C15H12FN3O (P21) was studied in HSE06 hybrid DFT, where its calculated E<sub>gap</sub> equals 3.7 eV.
Ag(001) on BaO(001) (rock salt structure) was studied in r²SCAN+rVV10, where its interface spacing equals 2.82 angstrom.
Within r2SCAN meta-GGA, TiTa2AgZnSn2Ge (P4/m) is found to have an average volume per atom of 18 Å³/atom.
Mg<sub>14</sub>CoVO<sub>16</sub> (Pmmm) was studied in r²SCAN+U, where its formation enthalpy equals -2.9 eV/atom.
Within HSE06 hybrid DFT, Cs<sub>2</sub>CdP<sub>2</sub>O<sub>7</sub> (Pnma) is found to have a high-frequency dielectric constant of 2.41, a RI of 1.55, a birefringence of 0.021, a below-bandgap Fresnel reflectance of 0.047 and an electronic polarizability α<sub>e</sub> of 17.4 Å³ per formula unit.
Within r2SCAN meta-GGA, Ti3MoB4 (Pm) is found to have an ε′(633 nm) of 7.7 and an imaginary permittivity ε″ at 633 nm of 22.
Within r²SCAN+rVV10, Y<sub>6</sub>Sb<sub>5</sub>S (C2/m) is found to have a C44 of 58.2 GPa, a C55 of 59.3 GPa, a C66 of 44.7 GPa, a C15 of -19.8 GPa, a C25 of 19.4 GPa and a C35 of 0.4 GPa.
Within HSE06 hybrid DFT, BaSn<sub>2</sub>GeBr<sub>8</sub> (P2/m) is found to have a calculated minimum direct energy gap of 2.83 eV, a calculated band gap with SOC of 2.30 eV and a calculated spin-orbit-corrected direct band-gap energy of 2.77 eV.